First-principles data

- Ag2InTaS4 (I-42m): r²SCAN+rVV10 cell volume 387.0 Å³, number of formula units Z 2
- AlInCaTe4 (P4/nbm, tetragonal): r²SCAN+rVV10 unit cell volume 461.7 Å³, number of atoms in the cell 14
- GaZnTi2 (P4/mmm, tetragonal): r²SCAN+rVV10 conventional cell volume (Z = 1) 60.62 Å³
- Y3GaO6 (Cmc21): r²SCAN unit cell volume 530.4 Å³, number of atoms in the cell 40, volume per atom 13.26 Å³
- rock-salt NbC: PBE volume of the conventional unit cell 89.88 Å³, number of formula units Z 4, volume per atom 11.23 Å³
- Ba2SbTaO6 (P4/mmm, tetragonal): r²SCAN volume of the unit cell (Z = 1) 150.8 Å³
- rock-salt CaTe (Fm-3m, cubic): r²SCAN conventional cell volume 259.8 Å³, number of atoms in the cell 8
- Co4Hf2ScGe4 (Immm, orthorhombic): r²SCAN unit cell volume 324.7 Å³, number of atoms in the cell 22
- ScGaAlN3 (Cc): vdW-DF2 volume of the unit cell (Z = 4) 309.7 Å³, volume per atom 12.90 Å³
- Sr3Rb6P4S16 (I-4c2, tetragonal): r²SCAN+rVV10 unit cell volume (116 atoms) 3174 Å³
- triclinic CuWO4 (P-1): PBEsol (remark: not the ground state) unit cell volume 132.7 Å³, number of formula units Z 2, volume per atom 11.06 Å³
- Ga2InP2Sb (Cm, monoclinic): MACE-MPA-0 (machine-learned potential) cell volume (Z = 4) 611.2 Å³
- Ca6Se3O2 (C2/m, monoclinic): r²SCAN conventional cell volume (Z = 2) 499.5 Å³
- CdHgTe2 (R3m): Stillinger-Weber (force field) unit cell volume (hexagonal axes) 406.1 Å³, number of atoms in the cell 12
- Zn2STe (I-42d, tetragonal): r²SCAN cell volume V 379.2 Å³, number of formula units Z 4
- neighborite (MgNaF3): vdW-DF-cx unit cell volume 231.2 Å³, number of formula units Z 4
- TaLaO4 (I-4m2, tetragonal): r²SCAN unit cell volume (12 atoms) 194.4 Å³
- SnCr2NiO6 (R3, rhombohedral): rigid-ion Morse (force field) volume of the conventional unit cell (hexagonal axes, Z = 3) 314.5 Å³
- Sr2AsBr (I41/amd): SevenNet-0 (machine-learned potential) volume of the unit cell 529.0 Å³, number of atoms in the cell 16, volume per atom 33.06 Å³
- Zn3HgTe4 (I-42m, tetragonal): r²SCAN+rVV10 conventional cell volume 473.4 Å³, number of formula units Z 2
- AlAu4P10 (R3m, rhombohedral): r²SCAN cell volume V (hexagonal axes) 845.5 Å³, number of atoms in the cell 45, volume per atom 18.79 Å³
- BiIn (I4/m, tetragonal): PBEsol unit cell volume 469.8 Å³, number of atoms in the cell 16
- AlFe2Mo (Fm-3m, cubic): LDA volume of the unit cell (Z = 4) 188.3 Å³
- AlOF (Pmmn, orthorhombic): r²SCAN+D4 unit cell volume 58.80 Å³, number of formula units Z 2
- ThIrSn (P-62m): r²SCAN cell volume 204.3 Å³, number of atoms in the cell 9
- PdBa2O3 (Immm, orthorhombic): r²SCAN unit cell volume (12 atoms) 210.0 Å³
- CaPd5Bi2 (Immm): r²SCAN cell volume V 322.4 Å³, number of atoms in the cell 16
- Pd3Cu2 (R-3m): r²SCAN unit cell volume (hexagonal axes, 15 atoms) 205.3 Å³
- Cd4Mg2SeS4Te (Cm, monoclinic): r²SCAN unit cell volume (Z = 2) 639.5 Å³
- Mn3InC (Pm-3m): PBEsol unit-cell volume (Z = 1) 57.40 Å³, volume per atom 11.48 Å³
- Bi2PbCd (I-42d, tetragonal): PET-OMAD-S (machine-learned potential) unit-cell volume (16 atoms) 623.4 Å³, volume per atom 38.96 Å³
- TaSeI (P63mc): r²SCAN+rVV10 volume of the conventional unit cell (Z = 2) 145.9 Å³, volume per atom 24.32 Å³